With HISS, we obtain for La2AlCd (space group P4/mmm) a wavenumber of the lowest-lying optical phonon at the Brillouin zone centre (negative if imaginary) of 80.91 cm-1.
With HISS, we obtain for ε-TiO a wavenumber of the lowest-lying optical phonon at the Brillouin zone centre (negative if imaginary) of 263.7 cm-1.